DFT results

At the HSE06 hybrid DFT level, CsK₂O₈P₂Sc (space group P3̄m1) shows a calculated energy gap of 6.15 eV.